- Pd2Sn [Pnma]: r2SCAN plasma energy 5.0 eV, root mean square Fermi speed 0.66 ×10⁶ m/s, states of both spins at Fermi level 0.36 per eV per atom, electron phonon coupling lambda 0.37, transport electron phonon coupling 0.40, phonon energy below which half of the transport coupling lies 8.9 meV
- RhPd$_{4}$Zn$_{5}$ [No. 123]: r2SCAN plasma energy 5.8 eV, root mean square Fermi speed 0.84 ×10⁶ m/s, coupling weighted logarithmic mean phonon energy 9.7 meV, coupling weighted root mean square phonon energy 15 meV, lambda times mean square phonon energy 45 meV², phonon energy below which half of lambda lies 12 meV
- SrGaSi [No. 187]: r2SCAN plasma energy 4.1 eV, root mean square Fermi speed 0.69 ×10⁶ m/s, coupling weighted logarithmic mean phonon energy 2.3 meV, coupling weighted root mean square phonon energy 6.8 meV, lambda times mean square phonon energy 170 meV², phonon energy below which half of lambda lies 2.3 meV
- B19 MoIr [No. 51]: r2SCAN plasma energy 7.0 eV, root mean square Fermi speed 0.65 ×10⁶ m/s, states of both spins at Fermi level 0.65 per eV per atom, electron phonon coupling lambda 0.54, transport electron phonon coupling 0.53, phonon energy below which half of the transport coupling lies 22 meV
- NbCuSi$_{2}$ [No. 129]: r2SCAN plasma energy 2.3 eV, root mean square Fermi speed 0.40 ×10⁶ m/s, coupling weighted logarithmic mean phonon energy 30 meV, coupling weighted root mean square phonon energy 36 meV, lambda times mean square phonon energy 170 meV², phonon energy below which half of lambda lies 38 meV
- rock-salt zirconium carbide: r2SCAN plasma energy 3.2 eV, root mean square Fermi speed 0.63 ×10⁶ m/s, coupling weighted logarithmic mean phonon energy 41 meV, coupling weighted root mean square phonon energy 49 meV, lambda times mean square phonon energy 470 meV², phonon energy below which half of lambda lies 53 meV
- CuSi [No. 71]: r2SCAN plasma energy 6.6 eV, root mean square Fermi speed 0.97 ×10⁶ m/s, states of both spins at Fermi level 0.24 per eV per atom, electron phonon coupling lambda 0.30, transport electron phonon coupling 0.30, phonon energy below which half of the transport coupling lies 20 meV
- A15 Nb3Si [Pm-3n]: r2SCAN plasma energy 4.1 eV, root mean square Fermi speed 0.30 ×10⁶ m/s, coupling weighted logarithmic mean phonon energy 17 meV, coupling weighted root mean square phonon energy 19 meV, lambda times mean square phonon energy 620 meV², phonon energy below which half of lambda lies 17 meV